At the r2SCAN level, LiY2TaO6 in R3 shows a cohesive energy with spin-orbit coupling of 6.81 eV/atom.

According to r2SCAN, RbK2IrO2 in Pnnm has a cohesive energy with spin-orbit coupling of 3.45 eV/atom.